In4Cu3AgTe8 (P1, triclinic) by r2SCAN meta-GGA -> temperature coefficient of the valence band edge at 300 K (fixed lattice) -0.02 meV/K, zero-point renormalization of the valence band maximum at fixed lattice parameters 5 meV, electron–phonon renormalisation of the valence band maximum at 300 K with fixed lattice parameters -2 meV
HfZr3O8 (P1) by r2SCAN meta-GGA -> conduction band edge slope dE_c/dT at 300 K with fixed lattice parameters -0.27 meV/K, zero-point shift ΔE_CBM excluding lattice expansion -249 meV, fixed-lattice ΔE_CBM(300 K) -290 meV